DFT results

Formula; Symmetry; Theory; Result
LaVN3; P1, No. 1; r2SCAN meta-GGA; "mean Bader charge on lanthanum atoms 1.97 e; mean Bader charge on vanadium atoms 1.93 e; mean Bader charge on nitrogen atoms -1.30 e"
Pt8Ga2As; P4/mmm, No. 123; r2SCAN meta-GGA; "mean Bader charge on platinum atoms -0.31 e; mean Bader charge on gallium atoms 1.02 e; mean Bader charge on arsenic atoms 0.40 e"